DFT results

tetragonal ordered Pt3In0.5Ga0.5 in P4/mmm; r²SCAN; Vzz(In) 1.61 ×10²¹ V/m²; indium electric field gradient (EFG) asymmetry parameter 0.00; unsigned quadrupole coupling constant (QCC) of In 30.0 MHz; highest ν_NQR(In) 5.01 MHz; Vzz(Ga) -0.78 ×10²¹ V/m²; gallium electric field gradient (EFG) asymmetry parameter 0.00
Y5BSe4 in I4/m; r2SCAN+rVV10; density 5.57 g/cm3; energy above the convex hull of competing phases 15 meV per atom; cohesion energy 5.69 eV atom⁻¹; density of states at the Fermi energy 0.30 per eV per atom
hexagonal ordered Hf0.5Ti0.5P in P-6m2; r²SCAN; maximum ρλ over the transport axes 38.8 ×10⁻¹⁶ Ω m²
TiPdHg2 in P4/mmm; AM05 (remark: not the ground state; doubtful); mean carrier speed at the Fermi energy 2.984 10⁵ m/s
rhombohedral ordered Rb1.5Li1.5As in R-3m; r2SCAN+rVV10; unsigned quadrupole coupling constant (QCC) of As 6.77 MHz; highest ν_NQR(As) 3.38 MHz
orthorhombic YCo2RhB2 in Cmmm; r²SCAN; bulk modulus B0 210 GPa
Ge2S5 in P-1; r2SCAN+rVV10; energy above hull (E_hull) 60 meV per atom; cohesion energy 3.64 eV atom⁻¹; density 2.91 g/cm3
monoclinic ordered HfSe1.5S1.5 in Pm; optB88-vdW; calculated band gap of the free-standing monolayer 0.53 eV
MnSnMoO6 in P42nm; r2SCAN+U; molybdenum 4d occupation number per atom 3.4; occupied Mo 4d band centre relative to the VBM -4.46 eV; oxygen 2p occupation number per atom 5.0; occupied O 2p band centre relative to the VBM -3.60 eV
orthorhombic Y2HfO5 in Pnma; r²SCAN; Fröhlich polaron constant α of conduction electrons 2.59; polaron binding energy E_pol (electron) 180 meV; electron polaron effective mass 1.3 m0; mean LO phonon frequency ωLO 67 meV
orthorhombic CsRb2MgBr5 in Immm, +1.5% biaxial strain in the (100) plane; HSE06+BSE; Eb^exc of the direct-exciton ground state 0.703 eV; n_BSE(589 nm) 1.818
monoclinic Zr2Rh3Zn2 in C2/m; r²SCAN; elastic stiffness constant C46 -2.0 GPa
tetragonal BaTa2Nb2O6 in P4/mmm; r²SCAN; real part ε1 of the complex permittivity for 633 nm light 8.9; ε2 at 633 nm 8.5
rhombohedral Li2TlAsI6 in R-3, +1% uniaxial strain along [0001]; HSE06; calculated lowest direct band-gap energy E_dir 2.737 eV
rhombohedral CuRhS2 in R-3m, conduction electrons; HSE06 with spin–orbit coupling; maximum power factor per unit relaxation time (PF/τ) at 300 K 16 ×10¹⁰ W/(m K² s); maximum power factor per unit relaxation time (PF/τ) at 600 K 51 ×10¹⁰ W/(m K² s); maximum power factor per unit relaxation time (PF/τ) at 900 K 100 ×10¹⁰ W/(m K² s)
tetragonal Ni4Pt3 in I4/mmm; r²SCAN; 3d-projected local density of states at the Fermi level per eV per nickel atom 0.96; 5d-projected local density of states at the Fermi level per eV per platinum atom 0.48